We ran PET-OMat-S (machine-learned potential) on Au$_2$NiRu (P4mm) and found that its unit cell volume (4 atoms) is 60.35 Å³.
When Sn$_2$Cu$_3$Pd$_2$Co (Pmmm) is calculated with r2SCAN, the unit cell volume (8 atoms) is 115.0 Å³ and the volume per atom is 14.38 Å³.
When GaZn$_3$Ba (I4mm) is calculated with r2SCAN, the volume of the unit cell (Z = 2) is 219.0 Å³ and the volume per atom is 21.90 Å³.
We ran r2SCAN on Cu2ZnSiSe2Te2 (Fmm2) and found that its unit-cell volume is 761.7 Å³ and its number of atoms in the cell is 32.
We ran r2SCAN on In$_2$ZnF$_4$ (I4/mmm) and found that its cell volume V (Z = 2) is 234.8 Å³.
When AlWC2 (P-6m2) is calculated with r2SCAN, the unit cell volume (4 atoms) is 46.08 Å³.
We ran rVV10 on Cu$_3$Hf (Pm$\bar{3}$m) and found that its cell volume V (4 atoms) is 60.44 Å³.
When SnTlAlHgBr$_4$ (Cm) is calculated with HSE06, the cell volume V (16 atoms) is 550.9 Å³.
When Hg$_2$CdTe$_3$ (P3m1) is calculated with Stillinger-Weber (force field), the cell volume (Z = 1) is 202.8 Å³ and the volume per atom is 33.80 Å³.
We ran optPBE-vdW on Pt$_6$PdRuGe$_4$ (Pm) and found that its unit cell volume is 190.4 Å³, its number of formula units Z is 1 and its volume per atom is 15.87 Å³.
We ran r2SCAN on In$_2$Cu$_2$MgS$_5$ (P1) and found that its cell volume is 430.9 Å³ and its number of formula units Z is 2.
We ran PBEsol on Ti$_2$N (P$\bar{3}$1m) and found that its unit-cell volume is 107.2 Å³ and its number of formula units Z is 3.
We ran PBE on ScZrCuZn (F-43m) and found that its cell volume V is 289.4 Å³ and its number of formula units Z is 4.
We ran r2SCAN on FeNi$_2$Nb (P4/mmm) and found that its cell volume (4 atoms) is 51.40 Å³.
When SnCd$_6$Se$_7$ (I4/mmm) is calculated with PET-OMat-S (machine-learned potential), the unit cell volume (Z = 2) is 679.7 Å³ and the volume per atom is 24.28 Å³.
We ran PBEsol on Al$_6$As$_3$PSb$_2$ (C2) and found that its cell volume is 587.1 Å³ and its number of formula units Z is 2.
When Al$_2$Co$_2$PtFeTi$_2$ (P$\bar{4}$m2) is calculated with r2SCAN (remark: doubtful), the volume of the conventional unit cell (Z = 1) is 104.0 Å³.
When InScH$_2$F$_2$ (R3m) is calculated with rev-vdW-DF2, the cell volume (hexagonal axes) is 282.2 Å³ and the number of formula units Z is 3.
When rhombohedral LaAlO3 (R-3c) is calculated with PBEsol, the unit cell volume (hexagonal axes) is 323.7 Å³ and the number of atoms in the cell is 30.
We ran SevenNet-0 (machine-learned potential) on SnO$_2$ (P3$_2$21) and found that its unit cell volume is 159.1 Å³ and its number of atoms in the cell is 9.
We ran r2SCAN+rVV10 on TeO2 (I41/a) and found that its volume of the unit cell (48 atoms) is 960.0 Å³.
We ran PBEsol on TaNiO$_4$ (I$\bar{4}$m2) and found that its volume of the conventional unit cell (Z = 2) is 137.3 Å³ and its volume per atom is 11.44 Å³.
We ran PBEsol on IrPtCuAl (F-43m) and found that its volume of the conventional unit cell (Z = 4) is 212.7 Å³.
When Ni$_3$PdSiGe$_3$ (Pm) is calculated with PBEsol, the volume of the unit cell is 108.0 Å³ and the number of formula units Z is 1.
When WMnYO$_6$ (Pna2$_1$) is calculated with r2SCAN, the volume of the conventional unit cell (36 atoms) is 415.1 Å³.
When GaRuZn (Cmcm) is calculated with HSE06, the unit cell volume is 168.1 Å³, the number of atoms in the cell is 12 and the volume per atom is 14.01 Å³.
We ran PET-MAD-S 1.6 (machine-learned potential) on NiZnGa2 (P-3m1) and found that its conventional cell volume is 65.14 Å³ and its number of atoms in the cell is 4.
When Ag$_3$PS$_3$ (R3m) is calculated with r2SCAN+D4, the unit cell volume (hexagonal axes, 21 atoms) is 425.9 Å³.
We ran PET-OMat-S (machine-learned potential) on Nb6Mo4CoRu (I4/mmm) and found that its cell volume is 395.5 Å³ and its number of formula units Z is 2.
When Nb$_2$TaC$_2$ (Immm) is calculated with r2SCAN, the volume of the conventional unit cell (Z = 2) is 130.5 Å³.
When Nb$_3$Sr$_2$RbO$_{10}$ (P4/mmm) is calculated with HSE06, the volume of the unit cell (16 atoms) is 234.9 Å³ and the volume per atom is 14.68 Å³.
We ran r2SCAN+rVV10 on C$_4$H$_8$Cl$_2$NpO$_3$ (C2/c) and found that its cell volume (Z = 4) is 849.6 Å³.